PBE gives rhombohedral Sb (at 6 GPa) (remark: doubtful: the k-mesh, or the interpolation on it, may be too coarse) a ρλ figure of merit for c-axis transport of 73.83 10⁻¹⁶ Ω m² and a mean Fermi speed of 6.853 10⁵ m/s.